ordered Hg0.2Cd0.8S (I-4m2) by Boltzmann equation in r²SCAN => ratio of largest to smallest principal lattice thermal conductivity at room temperature from the phonon Boltzmann equation at the r²SCAN level 2.26, r2SCAN BTE phonon thermal conductivity κph in the direction of poorest heat conduction at room temperature 1.27 W/m-K, r2SCAN average phonon linewidth-to-frequency ratio at room temperature 2.2 %, direction-averaged lattice contribution to the thermal conductivity at room temperature from Boltzmann transport theory at the r2SCAN level 2.33 W/m-K